First-principles data

CuMnOSe (space group P21/c) by r2SCAN+rVV10 → unit cell volume (32 atoms) 499.2 Å³
Hf2TiFe4Ge4 (space group Immm) by MACE-MPA-0 (machine-learned potential) → volume of the unit cell 324.0 Å³, number of formula units Z 2
NiAl2 (space group Fm-3m) by PET-OMat-S (machine-learned potential) → unit cell volume 182.9 Å³, number of atoms in the cell 12, volume per atom 15.24 Å³
I3BrCl4 (space group Pm) by HSE06+D3(BJ) → unit cell volume 285.2 Å³, number of atoms in the cell 8
Ag2HgGeO4 (space group Fmm2) by r2SCAN meta-GGA → unit-cell volume 486.7 Å³, number of formula units Z 4
Ba2O(CN2) (space group R-3m) by HSE06+D3 → cell volume V (hexagonal axes, 36 atoms) 710.3 Å³
SnHfGe2 (space group R3m) by PET-OMAD-S (machine-learned potential) → conventional cell volume (hexagonal axes, Z = 3) 336.0 Å³
Li2SrCrO4 (space group I-42m) by DFT (PBEsol) → conventional cell volume (16 atoms) 184.6 Å³
Ba2LaTaO6 (space group R-3) by r2SCAN meta-GGA → cell volume V (hexagonal axes, Z = 3) 486.0 Å³
Y2Hf2O7 (space group C2/m) by HSE06 hybrid DFT → volume of the conventional unit cell 353.6 Å³, number of formula units Z 2
ZrNi2Si2 (space group Fmmm) by MS-B86bl → unit cell volume (Z = 4) 271.6 Å³, volume per atom 13.58 Å³
AsNbO4 (space group P-4m2) by MACE-MPA-0 (machine-learned potential) → cell volume (Z = 1) 68.94 Å³, volume per atom 11.49 Å³
HfZrGa2 (space group I41md) by DFT (PBEsol) → volume of the conventional unit cell 294.6 Å³, number of atoms in the cell 16
BaCaOTe (space group P63mc) by BEEF-vdW → unit cell volume 256.5 Å³, number of atoms in the cell 8, volume per atom 32.06 Å³
VCr2B6 (space group P6/mmm) by r2SCAN meta-GGA → unit cell volume (Z = 1) 70.20 Å³
Sc3FePd2 (space group P4/mmm) by r2SCAN meta-GGA → conventional cell volume 104.1 Å³, number of atoms in the cell 6, volume per atom 17.35 Å³